First-principles data

CaSc5Au6 in Immm | DFT-r2SCAN | mean Bader charge (Ca): 1.37 e | mean Bader charge (Sc): 1.66 e | mean Bader charge (Au): -1.61 e
Sr5Ge4 in C2/m | DFT-r2SCAN | mean Bader charge (Sr): 1.28 e | mean Bader charge (Ge): -1.60 e
Li2PbHfF8 in I-4 | DFT-r2SCAN | mean Bader charge (Li): 0.92 e | mean Bader charge (Pb): 1.64 e | mean Bader charge (Hf): 2.94 e | mean Bader charge (F): -0.80 e
Sc5RhIn4 in P4/mmm | DFT-r2SCAN | mean Bader charge (Sc): 1.34 e | mean Bader charge (Rh): -1.85 e | mean Bader charge (In): -1.22 e
Mg3Pd2Pt in P-3m1 | DFT-r2SCAN | mean Bader charge (Mg): 1.60 e | mean Bader charge (Pd): -1.37 e | mean Bader charge (Pt): -2.06 e
K2CuTe2 in C2/m | r²SCAN+rVV10 | mean Bader charge (K): 0.79 e | mean Bader charge (Cu): 0.08 e | mean Bader charge (Te): -0.83 e
Hf3ZrC2Se2 in P3m1 | DFT-r2SCAN | mean Bader charge (Hf): 1.82 e | mean Bader charge (Zr): 1.73 e | mean Bader charge (C): -2.27 e | mean Bader charge (Se): -1.32 e
Ti4Ta2Nb2W in P-1 | DFT-r2SCAN | mean Bader charge (Ti): 0.88 e | mean Bader charge (Ta): -0.45 e | mean Bader charge (Nb): -0.46 e | mean Bader charge (W): -1.72 e
ZrNi2In5 in I4/mmm | DFT-r2SCAN | mean Bader charge (Zr): 1.15 e | mean Bader charge (Ni): -0.39 e | mean Bader charge (In): -0.07 e
ZrV2B6 in P6/mmm | DFT-r2SCAN | mean Bader charge (Zr): 1.68 e | mean Bader charge (V): 1.29 e | mean Bader charge (B): -0.71 e
Cs3Na2I3Br2 in I4/mmm | r²SCAN+rVV10 | mean Bader charge (Cs): 0.83 e | mean Bader charge (Na): 0.86 e | mean Bader charge (I): -0.82 e | mean Bader charge (Br): -0.87 e
VTe4I in P-1 | r²SCAN+rVV10 | mean Bader charge (V): 1.11 e | mean Bader charge (Te): -0.17 e | mean Bader charge (I): -0.44 e
CaMg2Al6O12 in P-6 | DFT-r2SCAN | mean Bader charge (Ca): 1.56 e | mean Bader charge (Mg): 1.76 e | mean Bader charge (Al): 2.58 e | mean Bader charge (O): -1.72 e
MgRhPt in Imma | DFT-r2SCAN | mean Bader charge (Mg): 1.65 e | mean Bader charge (Rh): -0.64 e | mean Bader charge (Pt): -1.02 e
C28H18N4O8Zn2 in P-1 | r²SCAN+rVV10 | mean Bader charge (N): -1.36 e | mean Bader charge (H): 0.11 e | mean Bader charge (Zn): 1.36 e | mean Bader charge (C): 0.39 e | mean Bader charge (O): -1.26 e
YPoBr in Pmmn | r²SCAN+rVV10 | mean Bader charge (Y): 1.90 e | mean Bader charge (Po): -1.16 e | mean Bader charge (Br): -0.73 e